* Fe6CoGe in R-3m, double counting: fixed, bands: r2scan, kelvin: 600: r²SCAN+DMFT at 600 K with a fixed double counting change in resistivity ρ on lowering the assumed scattering rate from Γ to Γ/10 10 %, thermoelectric power factor S²σ of the paramagnetic phase at 600 K from DMFT 0.3 μW/(cm K²), paramagnetic-state electron thermal conductivity at 600 K from dynamical mean-field theory 14.1 W/(m K)
* HfZrAu2Ga2(0001) in P-6m2: r²SCAN non-dissociative NH3 adsorption energy with the r2SCAN functional -1.51 eV